Calculated properties

crystal & symmetry & functional & remark & result \\
\hline
hexagonal GaSe & No. 187 & r2SCAN & - & conventional cell volume 205.6 Å³; number of atoms in the cell 8 \\
rhombohedral LiNaNbO6Ta & No. 146 & SCAN & - & unit cell volume (hexagonal axes, 30 atoms) 341.0 Å³ \\
Mn3Fe9Sn8 & R-3m & r2SCAN & - & unit cell volume (hexagonal axes) 2036 Å³; number of atoms in the cell 120 \\
rhombohedral KO3Pd2 & No. 166 & HSE06 & - & cell volume V (hexagonal axes) 595.1 Å³; number of atoms in the cell 36 \\
tetragonal Al5Ni4 & No. 139 & MEAM (force field) & - & unit-cell volume (18 atoms) 231.1 Å³ \\
Mn3SnC & Pm-3m & r2SCAN & doubtful & conventional cell volume (Z = 1) 70.89 Å³ \\
monoclinic NbTe3 & No. 11 & r²SCAN+rVV10 & - & unit-cell volume (Z = 6) 661.7 Å³ \\
monoclinic F6Hg3Si & No. 10 & r²SCAN+rVV10 & - & unit cell volume (10 atoms) 168.2 Å³; volume per atom 16.82 Å³ \\
CsCl-type CsBr & Pm-3m & HSEsol & - & volume of the unit cell 76.70 Å³; number of formula units Z 1 \\
monoclinic C5Nb6 & - & SevenNet-l3i5 (machine-learned potential) & - & unit cell volume (22 atoms) 273.4 Å³ \\
orthorhombic AlGeMg & No. 62 & r2SCAN & - & unit cell volume 220.4 Å³; number of formula units Z 4; volume per atom 18.37 Å³ \\
wurtzite InP & - & GFN1-xTB (tight binding) & - & unit-cell volume 106.8 Å³; number of atoms in the cell 4; volume per atom 26.71 Å³ \\
ZrAl3-type MgPd3 & - & r2SCAN & - & unit cell volume 243.0 Å³; number of formula units Z 4; volume per atom 15.19 Å³ \\
tetragonal BFe14Y2 & No. 136 & r²SCAN+rVV10 & - & unit cell volume (Z = 4) 904.4 Å³; volume per atom 13.30 Å³ \\
Mn7C3 & Pnma & r2SCAN & - & cell volume V (40 atoms) 409.2 Å³ \\
rhombohedral BiSb & No. 160 & PET-OMAD-S (machine-learned potential) & - & volume of the unit cell (hexagonal axes, 6 atoms) 193.6 Å³; volume per atom 32.27 Å³ \\
cubic HfN4Zr3 & No. 221 & r2SCAN & - & volume of the conventional unit cell 95.52 Å³; number of formula units Z 1; volume per atom 11.94 Å³ \\
monoclinic AlAsBGa2N3 & No. 6 & BLYP & - & cell volume (Z = 1) 101.1 Å³ \\
orthorhombic AlAuPd14 & No. 38 & r2SCAN & - & unit-cell volume (Z = 2) 480.6 Å³; volume per atom 15.02 Å³ \\
TaNO & C2/m & WC & - & cell volume V 322.2 Å³; number of atoms in the cell 24 \\
monoclinic Ga2In2STe5 & No. 8 & HSE06 & - & volume of the unit cell 662.5 Å³; number of atoms in the cell 20; volume per atom 33.13 Å³ \\
orthorhombic GaO4V & No. 65 & PET-OMAD-S (machine-learned potential) & - & volume of the conventional unit cell 117.8 Å³; number of atoms in the cell 12 \\
In4GaB3Al2Sb10 & C2 & PET-OMat-S (machine-learned potential) & - & volume of the conventional unit cell 1136 Å³; number of atoms in the cell 40; volume per atom 28.39 Å³ \\
orthorhombic In3N2Sr2 & No. 71 & r2SCAN & - & unit-cell volume 3256 Å³; number of atoms in the cell 154; volume per atom 21.14 Å³ \\